crystal; symmetry; system; method; result
hcp Mg; -; pressure: 6 GPa; DFT (PBE); "density of states within about 0.2 eV of the Fermi level 0.375 states/eV per atom; mean Fermi velocity 9.729 10⁵ m/s; Drude plasma energy (mean over directions) 7.620 eV; Drude plasma energy (in the basal plane) 7.463 eV; Drude plasma energy (along c) 7.924 eV; resistivity times mean free path, ρλ (mean over directions) 9.634 10⁻¹⁶ Ω m²"
tetragonal Cu2LuSi2; I4/mmm, #139; -; DFT (PBE); density of states within about 0.2 eV of the Fermi level 0.197 states/eV per atom